PBE predicts that Ge2Si (No. 225) has a unit cell volume (12 atoms) of 240.6 Å³.

PBE gives Co5Rh (No. 25) a volume of the conventional unit cell (12 atoms) of 138.8 Å³.

r²SCAN gives Np3Ir2Ga9 (No. 12) a unit-cell volume (Z = 2) of 528.6 Å³ and a volume per atom of 18.88 Å³.

r²SCAN+rVV10 gives C10H6N2O4S (P-1) a unit cell volume of 476.1 Å³, a number of atoms in the cell of 46 and a volume per atom of 10.35 Å³.

PBE+D3(BJ) gives Ga5Te3S2 (I4/mmm) a cell volume (20 atoms) of 446.1 Å³.

PBE gives PtIr3 (No. 10) a unit cell volume of 60.65 Å³ and a number of formula units Z of 1.

r²SCAN predicts that Ti3Cr3SnGeSi (No. 174) has a cell volume (9 atoms) of 140.9 Å³ and a volume per atom of 15.66 Å³.

r²SCAN gives Ta2W2As (No. 44) a cell volume (Z = 4) of 338.8 Å³.

PBEsol predicts that YSc2Mg2 (Cmcm) has a unit cell volume of 488.0 Å³ and a number of atoms in the cell of 20.

LDA gives SnSTe (P-6m2) a unit cell volume (Z = 4) of 292.1 Å³.

PBEsol gives VFeBi (No. 216) a unit cell volume (Z = 4) of 201.8 Å³.

r²SCAN+rVV10 predicts that RbMnAuS2 (No. 67) has a cell volume (Z = 4) of 478.0 Å³ and a volume per atom of 23.90 Å³.

PBEsol gives vacancy-ordered double perovskite cesium hexachlorostannate(IV) a unit cell volume of 1108 Å³ and a number of atoms in the cell of 36.

PBEsol predicts that cubic ferrosoferric oxide has a conventional cell volume of 564.9 Å³ and a number of atoms in the cell of 56.

MACE-MPA-0 (machine-learned potential) gives Mg2Pd3Zn (No. 123) (remark: doubtful: it relaxed to a cell whose proportions differ from the given one's by over 8%) a cell volume V (6 atoms) of 92.96 Å³.

r²SCAN gives Mg5Y (No. 123) a cell volume of 144.7 Å³ and a number of formula units Z of 1.

PBEsol predicts that CaPtSi (No. 187) has a unit cell volume (Z = 1) of 61.59 Å³.

r²SCAN gives potassium magnesium carbonate (K2Mg(CO3)2) (No. 8) a unit-cell volume of 288.0 Å³ and a number of formula units Z of 2.

r²SCAN gives ZrCuGe (No. 194) a volume of the unit cell of 97.92 Å³ and a number of formula units Z of 2.

MACE-MPA-0 (machine-learned potential) predicts that CuBS2 (No. 122) has a volume of the unit cell (Z = 4) of 228.9 Å³.

LDA predicts that Sc2Au2CuAg (No. 139) has a conventional cell volume of 395.1 Å³ and a number of formula units Z of 4.

HISS gives NaRhF6 (No. 148) a unit cell volume (hexagonal axes, Z = 3) of 329.5 Å³.

r²SCAN predicts that Ni3Pd3Sn2 (No. 11) has a cell volume (16 atoms) of 231.5 Å³.

r²SCAN-L gives Ir3Au5 (No. 123) a volume of the conventional unit cell of 133.2 Å³ and a number of atoms in the cell of 8.